Nb3S6V (No. 182) / DFT (r2SCAN) / Fermi-level DOS projected onto Nb 4d orbitals (per eV per Nb atom) 0.030 / Fermi-level DOS projected onto V 3d orbitals (per eV per V atom) 0.17 / Fermi-level DOS projected onto S 3p orbitals (per eV per S atom) 0.013
CaN2 (I4/mmm) / MS-B86bl / volume 13.3 Å³ per atom